First-principles data

According to r²SCAN+U, calcium ferrite-type NaTi2O4 has an energy above the convex hull of 7 meV/atom, a DOS(E_F) of 0.15 per eV per atom, a Sommerfeld parameter γ from the bare DOS at E_F of 2.52 mJ/(mol K²) and a ρ_calc of 4.12 g cm⁻³.

At the DFT (r2SCAN) level, Mg3Ga4Al7 in C2/m shows an energy above the convex hull of 68 meV/atom, an E_coh of 2.99 eV per atom, a DOS(E_F) of 0.30 per eV per atom, a Sommerfeld parameter γ from the bare DOS at E_F of 9.9 mJ/(mol K²) and a ρ_calc of 3.53 g cm⁻³.

At the PBEsol+DMFT level, MgZr2Mo in P4/mmm shows an electronic specific-heat coefficient γ of 8.924 mJ/(mol K²).

At the r²SCAN+rVV10, harmonic level, Sr2MgBi2 in Cmc2_1 shows a r2SCAN first phonon gap ω_top/ω_bottom (no gap = 1) of 1.11, a vibrational zero-point energy at the r²SCAN level of 20.3 meV/atom and a r²SCAN-calculated S_vib at 298 K of 227.0 J/(mol K).